{"formula": "ThMn6Sn6", "sg": "Immm", "xc": "r²SCAN+rVV10", "total spin moment per formula unit [μB]": 20.43}
{"formula": "CsRb2CoF6", "sg": "P-1", "xc": "PBE+U", "remark": "another spin order may be lower", "magnetic moment [μB/formula unit]": 4.0}
{"formula": "Ba3NiTe4", "sg": "P-6m2", "xc": "r2SCAN", "total magnetic moment [μB per formula unit]": 0.00}
{"formula": "Mn5Au", "sg": "P-62m", "xc": "TPSS", "remark": "another spin order may be lower", "net moment [μB/formula unit]": 18.78}